Computed values

[r2SCAN shifted to the HSE06 gap] CuOSSb [Pbcm, orthorhombic]: computed absorption onset energy minus bandgap = 0.19 eV, threshold energy for direct absorption of 10 per micrometer = 2.53 eV, linear absorption coefficient (direct transitions, 589 nm) = 5.2 per μm, ideal solar cell efficiency for a 0.5 μm thick absorber with direct absorption only = 25.3 %
[r2SCAN+rVV10 shifted to the HSE06 gap] PrSe₆Sm₂Tl₃ [C2/m, monoclinic] (remark: 4f levels left out): computed absorption onset energy minus bandgap = 0.97 eV, threshold energy for direct absorption of 10 per micrometer = 3.39 eV, linear absorption coefficient (direct transitions, 589 nm) = 0.00 per μm, ideal solar cell efficiency for a 0.5 μm thick absorber with direct absorption only = 5.8 %
[r2SCAN+rVV10 shifted to the HSE06 gap] Tl2MgNpS4 [P2/m]: computed absorption onset energy minus bandgap = 0.53 eV, threshold energy for direct absorption of 10 per micrometer = 2.99 eV, linear absorption coefficient (direct transitions, 589 nm) = 0.082 per μm, ideal solar cell efficiency for a 0.5 μm thick absorber with direct absorption only = 13.4 %
[r2SCAN shifted to the HSE06 gap] Gd₂S₅U [Pnma, orthorhombic]: computed absorption onset energy minus bandgap = 0.08 eV, threshold energy for direct absorption of 10 per micrometer = 2.82 eV, linear absorption coefficient (direct transitions, 589 nm) = 2.1 per μm, ideal solar cell efficiency for a 0.5 μm thick absorber with direct absorption only = 27.3 %